Within DFT (r2SCAN), BaRu₃O₉(001) surface (P2₁/m) is found to have a surface ionization energy of 4.85 eV.